First-principles data

formula	symmetry	functional	result
intermetallic Y$_{2}$AuAg	Amm2	HSEsol	volume of the unit cell 188.9 Å³; number of atoms in the cell 8; volume per atom 23.61 Å³
lithium strontium calcium antimonide Li$_{2}$SrCaSb$_{2}$	P$\bar{3}$m1	HSE06 hybrid DFT	cell volume (6 atoms) 157.3 Å³
KCo2In9	P6/mmm	PET-MAD-S 1.6 (machine-learned potential)	unit cell volume 280.5 Å³; number of formula units Z 1
silver tantalum tungsten oxide AgTaWO$_{6}$	R3	r2SCAN+U	unit cell volume (hexagonal axes, Z = 3) 348.0 Å³; volume per atom 12.89 Å³